According to GAM, Sn2HgZnCu4Se6Te2 (Cm) (remark: doubtful: it includes the strain energy of another functional's geometry) has a ΔE_mix vs. Cm Cu2HgSnSe3Te and Cm Cu2ZnSnSe3Te of 3.670 meV/atom.